First-principles data

1. cubic calcium fluoride(331) slab: r2SCAN meta-GGA specific surface energy 0.65 J m-2 [experiment: CaF2 (Fm-3m): surface energy 0.45 J/m² (298 K)]
2. RbLu(NO3)4(110) slab (P-421c): r2SCAN meta-GGA specific surface energy 0.09 J m-2
3. PtSnTe (P213), (110) surface, ending in half a plane of Sn over Pt2SnTe: r2SCAN meta-GGA specific surface energy 1.02 J m-2
4. L10 NiPt (P4/mmm), (201) surface: r2SCAN+rVV10 specific surface energy 2.41 J m-2
5. MgFeCrO4 (Imma), (101) surface, ending in half a plane of Fe over Mg: r2SCAN+U specific surface energy 1.82 J m-2
6. TlSe-type In0.5Ga0.5Se(101) slab, outermost layer Se, subsurface InGa: r2SCAN+rVV10 specific surface energy 0.52 J m-2
7. β-cadmium diphosphide(101) slab, outermost layer CdP, subsurface P: r2SCAN meta-GGA specific surface energy 0.74 J m-2
8. Bi4TeSe5 (P-3m1), (01-13) surface: r2SCAN+rVV10 specific surface energy 0.43 J m-2
9. tetragonal rubidium hexaiodotellurate(112) slab (P4/mnc), outermost layer a half-occupied layer of I, subsurface a half-occupied layer of I and I: r2SCAN+rVV10 specific surface energy 0.17 J m-2
10. Tl2ScSbSe4(01-18) slab (R-3m): r2SCAN+rVV10 specific surface energy 0.40 J m-2
11. Ca4N2ClI(11-20) slab (R-3m), 3.7 Å slab: HSE06 hybrid DFT specific surface energy 0.52 J m-2
12. Cs2RbNbOF5(100) slab (I4mm), 13.3 Å slab: DFT (PBEsol) specific surface energy 0.22 J m-2
13. Gd2Te2O7 (Fd-3m), (331) surface: r2SCAN meta-GGA specific surface energy 0.04 J m-2
14. magnesium pyroarsenate(12-2) slab (P21/c): r2SCAN meta-GGA specific surface energy 0.92 J m-2
15. Y4AlSe2(110) slab (Cmcm), 7.6 Å slab: WC (remark: doubtful: it includes the strain energy of another functional's geometry) specific surface energy 1.14 J m-2
16. Ra4Al2O7(100) slab (P21/c): r2SCAN meta-GGA specific surface energy 0.55 J m-2
17. Cu2ZnSiSe3S(001) slab (Cm): r2SCAN meta-GGA specific surface energy 0.41 J m-2
18. NaSrBiO4 (P4122), (110) surface: r2SCAN meta-GGA specific surface energy 0.69 J m-2
19. Pb3SI3Br(10-1) slab (P21/m), outermost layer I (out of PbIBr), subsurface PbBr (out of PbIBr) and Pb: r2SCAN+rVV10 specific surface energy 0.22 J m-2
20. hexagonal FeInO3(10-11) slab (P63/mmc), outermost layer a half-occupied layer of O, subsurface a half-occupied layer of FeO, a half-occupied layer of In, a half-occupied layer of FeO, a half-occupied layer of O and In: r2SCAN+U specific surface energy 1.54 J m-2
21. RbNaZnS2(001) slab (C2/c), 10.6 Å slab: DFT (PBEsol) specific surface energy 0.31 J m-2
22. Sr2AgGa(110) slab (P4/mmm), 5.4 Å slab: DFT (PBEsol) specific surface energy 0.52 J m-2
23. SrAg(101) slab (Pnma), outermost layer Ag, subsurface 3 Sr: r2SCAN meta-GGA specific surface energy 0.48 J m-2
24. Ba2FeO4(001) slab (P21/c), outermost layer Ba, subsurface O: r2SCAN+U specific surface energy 0.60 J m-2